{"formula": "potassium ammonozincate", "sg": "P-1", "case": "(001)-oriented surface, H-terminated, with H beneath, from the bulk band edges", "xc": "DFT-HSE06", "surface electron affinity (EA) [eV]": 1.29}
{"formula": "Cs2LuAgF6", "sg": "Fm-3m", "case": "(110)-oriented surface, slab thickness = 12.9 Å", "xc": "DFT-PBEsol", "surface electron affinity (EA) [eV]": 3.30}
{"formula": "Sr2PtHfO6", "sg": "P21/c", "case": "(10-1) surface, ending in 2 O over O, from the bulk band edges", "xc": "DFT-HSE06", "surface electron affinity (EA) [eV]": 2.68}
{"formula": "monostrontium ruthenate", "sg": "C2/m", "case": "(001)-oriented surface, Sr-terminated, with O beneath, from the bulk band edges", "xc": "DFT-r2SCAN", "surface electron affinity (EA) [eV]": 4.09}
{"formula": "Sr2C3", "sg": "Fdd2", "case": "(010)-oriented surface, Sr-terminated, with C beneath, from the bulk band edges", "xc": "DFT-r2SCAN", "surface electron affinity (EA) [eV]": 0.85}
{"formula": "C14H16CuN6S2", "sg": "Cmc21", "case": "(110)-oriented surface, H-terminated, with H (out of H2S), C, 2 H, N, HS (out of H2S) and 2 C beneath, from the bulk band edges", "xc": "DFT-HSE06", "surface electron affinity (EA) [eV]": 2.70}
{"formula": "Eu2GeB2O8", "sg": "Pbcn", "case": "(110)-oriented surface, terminated by O (out of GeO2), with GeO (out of GeO2) and BO beneath, from the bulk band edges", "xc": "DFT-r2SCAN", "surface electron affinity (EA) [eV]": 7.03}
{"formula": "MnOF2", "sg": "P21/c", "case": "(100)-oriented surface, terminated by half a plane of O, with half a plane of O and F beneath, from the bulk band edges", "xc": "DFT-HSE06", "surface electron affinity (EA) [eV]": 5.16}
{"formula": "Gd5Y11O24", "sg": "P1", "case": "(001)-oriented surface, Y3O4-terminated, with GdO2 beneath, from the bulk band edges", "xc": "DFT-r2SCAN", "surface electron affinity (EA) [eV]": 0.61}
{"formula": "2H-silver indium oxide", "sg": "P63/mmc", "case": "(10-10)-oriented surface, AgO2-terminated, with 2 In beneath, from the bulk band edges", "xc": "DFT-HSE06", "surface electron affinity (EA) [eV]": 4.86}
{"formula": "Cd4BeSe5", "sg": "I-4", "case": "(210) surface, ending in Se over Cd4BeSe3, from the bulk band edges", "xc": "r2SCAN+rVV10", "surface electron affinity (EA) [eV]": 4.56}
{"formula": "Sr3Cu2O5", "sg": "Immm", "case": "(112)-oriented surface, SrO-terminated, with SrO beneath, from the bulk band edges", "xc": "DFT-r2SCAN", "surface electron affinity (EA) [eV]": 2.61}
{"formula": "GdP5", "sg": "P21/m", "case": "(10-1)-oriented surface, terminated by 2 P, with GdP2 beneath, from the bulk band edges", "xc": "DFT-r2SCAN", "surface electron affinity (EA) [eV]": 5.21}
{"formula": "CaVO3", "sg": "P-1", "case": "(010) surface, ending in O over Ca, from the bulk band edges", "xc": "DFT-HSE06", "surface electron affinity (EA) [eV]": 0.89}
{"formula": "Ba2CaTe3", "sg": "P-3m1", "case": "(10-11)-oriented surface, terminated by half a plane of Te, with Ba, Te and Ca beneath, from the bulk band edges", "xc": "r2SCAN+rVV10", "surface electron affinity (EA) [eV]": 3.03}
{"formula": "C14H12CdN8S2", "sg": "P-1", "case": "(011) surface, ending in H (out of HN) over H (out of CH), H, C (out of CS) and H, from the bulk band edges", "xc": "DFT-HSE06", "surface electron affinity (EA) [eV]": 3.30}